Simulation summary

1. LiGeBr3 (Pnma): r2SCAN+rVV10 volume of the unit cell (20 atoms) 506.6 Å³
2. CaZn2 (I41/amd): PBE cell volume (Z = 4) 273.7 Å³